Calculated properties

crystal & space group & functional & result \\
\hline
Nb2TaMo3 & P2/m & PBEsol & volume of the conventional unit cell (Z = 1) 97.85 Å³; volume per atom 16.31 Å³ \\
chalcopyrite BeGeN$_{2}$ & - & r2SCAN & volume of the conventional unit cell (Z = 4) 147.0 Å³ \\
strontium aluminum gallium sulfide SrAlGaS$_{4}$ & I222 & r2SCAN & volume of the conventional unit cell (Z = 2) 331.4 Å³ \\
Hf4SeS7 & P3m1 & SevenNet-l3i5+D3(BJ) (machine-learned potential) & volume of the conventional unit cell (12 atoms) 264.2 Å³ \\